DFT results

Crystal; Symmetry; Theory; Total spin moment per formula unit [μB]
LaRhGe; Pnma; r²SCAN; 0.00